Simulation summary

Compound	Space group	Method	Powder-averaged static d [pm/V]	Largest static d for like polarisations [pm/V]
CaPtH6	F-43m	r2SCAN, static, by perturbation theory	4.10	5.60
Ba1 Ca1 S6 Te2	R3	r2SCAN, static, by perturbation theory	92.15	119.34
Li2TiGe2B2O10	C2	r2SCAN, static, by perturbation theory	3.18	4.69
B1 Ge1 Li1 O4	I-4	r2SCAN, static, by perturbation theory	1.57	2.14
As4 Cs3 F16 Tl1	P1	r2SCAN, static, by perturbation theory	0.85	1.62
H1 O2 Sc1	Cmc2_1	r2SCAN, static, by perturbation theory	1.15	2.00
Li2BaTiO4	I-42m	r2SCAN, static, by perturbation theory	3.84	5.25
HgSnS3	C2221	r2SCAN, static, by perturbation theory	29.51	40.32